Computed values

When a neutral N vacancy in CdAl2GeN4 (space group I-42m) (N-rich) is calculated with DFT (r2SCAN), the defect formation enthalpy ΔHf is 3.76 eV.

When monoclinic TlSbP₂S₆ (space group P2₁, No. 4) is calculated with DFT (r2SCAN), the density is 3.78 g/cc, the energy relative to competing phases is -15 meV atom⁻¹ and the atomization energy per atom is 3.30 eV/atom.

We ran DFT (r2SCAN) on monoclinic CaPb₂TeO₆ (space group P2₁/c, No. 14) and found that its density of states effective mass for electrons is 1.2 m_e, its effective density of states in the conduction band at 300 K is 3.3e+19 cm^-3, its energy separation to the next conduction band is 0.00 eV, its effective mass (holes) is 2.5 m_e, its valence-band density-of-states effective mass is 4.0 m_e and its hole effective density of states (Nv) at 300 K is 2e+20 cm^-3.

When Hf3NiRh2Ga2Al (space group Amm2) is calculated with DFT (r2SCAN), the CIELAB lightness L* is 77, the redness (a*) is 1, the CIELAB b* (+ yellow, − blue) is -2 and the CIELAB chroma C* is 3.

We ran DFT (PBEsol) on orthorhombic Mg₂GaSi (space group Amm2, No. 38) (remark: without LO-TO splitting) and found that its ω_max(Γ) is 336 cm^-1.

When cubic Zr₄CN₃ (space group Pm3̄m, No. 221) is calculated with DFT (r2SCAN), the computed band gap is 0.00 eV.

When orthorhombic TiZnSn (space group Amm2, No. 38) is calculated with DFT (r2SCAN), the avg. Im ε_inter for λ from 800 to 2500 nm is 33.

We ran r2SCAN+D3(BJ) on C4H8N10O8 (space group P-1) (-1.6% biaxial strain in the (010) plane) (remark: doubtful) and found that its hole effective mass mh* harmonically averaged over directions is 5.385 m_e.

We ran DFT (r2SCAN) on cubic CaCu₄In (space group F4̄3m, No. 216) and found that its Drude plasma frequency is 5.19 eV, its rms Fermi velocity ⟨v_F²⟩^(1/2) is 5.86 ×10⁵ m/s and its ρ0λ product is 11.8 ×10⁻¹⁶ Ω m².

When amorphous zirconium hafnium oxide (Hf/(Zr+Hf) = 0.13) is calculated with r2SCAN+rVV10 (remark: a learned potential made the glass), the density is 6.07 g/cc.

We ran r2SCAN+rVV10 on Fm-3m Yb(111) on P-3m1 Ge2Sb2Te5(0001) and found that its minimum interfacial distance is 2.99 Å and its interfacial dipole shift is -1.13 eV.

When the molybdenum interstitial in w-aluminium nitride is calculated with r2SCAN with HSE06 band edges (remark: further charges may be stable), the relaxation energy E_rel (electron capture, initial charge +2) is 0.63 eV, the average vibrational quantum for electron capture by a centre of charge +2 is 89 meV, the lower bound on the Huang–Rhys factor S for electron capture in charge state +2 is 7.1, the classical ΔEb for nonradiative electron capture at charge +2 is 2.47 eV and the PL band maximum ħω_max for radiative capture of a CBM electron in charge state +2 is 2.49 eV.

We ran DFT (r2SCAN) on tetragonal PrMn₂Si₂ (space group I4/mmm, No. 139) and found that its C11 is 185 GPa, its C12 is 38.9 GPa, its C13 is 51.4 GPa, its C33 is 158 GPa, its C44 is 76.5 GPa and its C66 is 65.5 GPa.

When K6CaI8 (space group Fm-3m) is calculated with r2SCAN+rVV10, the C11 is 28.9 GPa, the C12 is 3.5 GPa and the C44 is 4.0 GPa.

We ran DFT (r2SCAN) on ScMgRh2 (space group P4/mmm) and found that its electric field gradient Vzz at Sc is -0.13 ×10²¹ V/m², its EFG asymmetry parameter η at the Sc site is 0.00, its magnitude of e²qQ/h at the Sc site is 0.698 MHz, its position of the highest-frequency peak in the scandium NQR spectrum is 0.150 MHz, its electric field gradient Vzz at Mg is -0.01 ×10²¹ V/m² and its electric field gradient Vzz at Rh is 0.31 ×10²¹ V/m².

When monoclinic Ag₃Al (space group C2/m, No. 12) is calculated with DFT (r2SCAN), the formation energy from the elements is -0.03 eV/atom.

We ran r2SCAN with HSE06 band edges on an oxygen-for-nitrogen substitution in tetragonal MgGa₂SiN₄ (space group I4̄2m, No. 121) (in the growth that favours it most) (remark: further charges may be stable) and found that its formation energy E_f of the defect with charge +1 for a Fermi level at the top of the valence band is -1.66 eV and its formation energy E_f of the defect with charge -1 for a Fermi level at the top of the valence band is 6.71 eV.

When tetragonal InSn₂Se₄ (space group I4̄2d, No. 122) is calculated with r2SCAN+rVV10, the electric field gradient Vzz at In is 13.6 ×10²¹ V/m², the EFG asymmetry parameter η at the In site is 0.00, the magnitude of e²qQ/h at the In site is 254 MHz, the position of the highest-frequency peak in the indium NQR spectrum is 42.3 MHz, the electric field gradient Vzz at Sn is 2.10 ×10²¹ V/m² and the EFG asymmetry parameter η at the Sn site is 0.95.

When CsKIn2Pb2 (space group P4mm) is calculated with DFT (r2SCAN), the lowest optical phonon frequency at Γ (imaginary shown as negative) is 25.56 cm^-1.

We ran DFT (r2SCAN) on cubic TiCoBi (space group F4̄3m, No. 216) and found that its powder SHG coefficient is 14.4 pm/V, its maximum SHG coefficient d for parallel pump and harmonic polarizations is 19.7 pm/V, its n is 4.517 and its nonlinear optical Miller delta δM is 0.002 pm/V.

We ran DFT (r2SCAN) on tetragonal Ti₃NbZn₂ (space group P4/mmm, No. 123) and found that its lowest optical phonon frequency at Γ (imaginary shown as negative) is 110.2 cm^-1.

We ran hybrid DFT (HSE06) on CsTb5S8 (space group C2/m) (remark: 4f levels left out) and found that its computed band gap is 2.98 eV.

Measurements on MnTe (NiAs type, P63/mmc) find a band gap of 1.27 eV. When orthorhombic MnTe (manganese(II) telluride) (space group Cmc2₁, No. 36) is calculated with DD-RSH-CAM, the computed band gap is 3.12 eV.

We ran PET-OMat-S (machine-learned potential) on cubic HfRu₂In (space group Fm3̄m, No. 225) and found that its lowest optical phonon frequency at Γ (imaginary shown as negative) is 138.8 cm^-1.

When hexagonal KNd₂S₃ (space group P6₃/mmc, No. 194) is calculated with DFT (r2SCAN), the formation energy from the elements is -2.18 eV/atom.

We ran DFT (r2SCAN) on tetragonal ScPt₂Au (space group I4/mmm, No. 139) and found that its orbital-resolved DOS at EF for Sc 3d (eV⁻¹ per Sc atom) is 0.37, its orbital-resolved DOS at EF for Pt 5d (eV⁻¹ per Pt atom) is 0.22 and its orbital-resolved DOS at EF for Au 5d (eV⁻¹ per Au atom) is 0.058.

When a silicon-for-gallium substitution (next to 2 As and 2 P) in monoclinic Ga₃Al₄PAs₆ (space group Cm, No. 8) (1 in 6) is calculated with r2SCAN+D3(BJ) (remark: doubtful: it includes the strain energy of another functional's geometry), the substitution energy E_sub is 1.61 eV.

We ran DFT (r2SCAN) on hexagonal YZn₅ (space group P6/mmm, No. 191) and found that its Zn–Zn nearest-neighbor distance is 2.44 Å and its nearest-neighbour bond length d(Y–Zn) is 3.13 Å.

When AgZrF6 (space group P-1) is calculated with DFT (r2SCAN), the computed direct band gap is 1.04 eV.

When tetragonal MgMnGa₂ (space group P4/mmm, No. 123) is calculated with DFT (r2SCAN), the density of states at the Fermi level is 0.27 per eV per atom.

We ran DFT (r2SCAN) on orthorhombic Sc₂Pd₂Al (space group Immm, No. 71) and found that its V/N is 18.2 Å3/atom.

We ran HSE06+BSE on Rb2MgCdF6 (space group Fm-3m) (+2.25% biaxial strain in the (001) plane, other dimensions held) and found that its ground-state direct-exciton binding energy is 1.671 eV, its lowest dipole-allowed exciton energy is 5.871 eV and its index of refraction at 589 nm (excitons included) is 1.550.